{"compound": "amorphous Nb78Ta15Ti7 oxide", "method": "r2SCAN+rVV10", "remark": "a learned potential made the glass", "harmonic heat capacity (100 K) [J/(g K)]": 0.187, "harmonic heat capacity (150 K) [J/(g K)]": 0.281, "harmonic heat capacity (200 K) [J/(g K)]": 0.354, "harmonic heat capacity (250 K) [J/(g K)]": 0.409, "harmonic heat capacity (300 K) [J/(g K)]": 0.449, "harmonic heat capacity (400 K) [J/(g K)]": 0.503}
{"compound": "amorphous B47N41H12 at 2.816 g/cm³", "method": "r2SCAN+rVV10", "remark": "a learned potential made the glass; the glass is under strong stress", "harmonic heat capacity (500 K) [J/(g K)]": 1.41, "harmonic heat capacity (600 K) [J/(g K)]": 1.58}
{"compound": "iron-chromium-silicon-boron glass (59 at.% Fe, 25 at.% Cr, 5 at.% Si and 11 at.% B)", "method": "r²SCAN", "remark": "a learned potential made the glass", "harmonic heat capacity (100 K) [J/(g K)]": 0.244, "harmonic heat capacity (150 K) [J/(g K)]": 0.343, "harmonic heat capacity (200 K) [J/(g K)]": 0.399, "harmonic heat capacity (250 K) [J/(g K)]": 0.433, "harmonic heat capacity (300 K) [J/(g K)]": 0.454, "harmonic heat capacity (400 K) [J/(g K)]": 0.477}
{"compound": "amorphous Si65Na22Ba13 oxide", "method": "r2SCAN+rVV10", "remark": "a learned potential made the glass", "harmonic heat capacity (100 K) [J/(g K)]": 0.276, "harmonic heat capacity (150 K) [J/(g K)]": 0.398, "harmonic heat capacity (200 K) [J/(g K)]": 0.493, "harmonic heat capacity (250 K) [J/(g K)]": 0.571, "harmonic heat capacity (300 K) [J/(g K)]": 0.634, "harmonic heat capacity (400 K) [J/(g K)]": 0.728}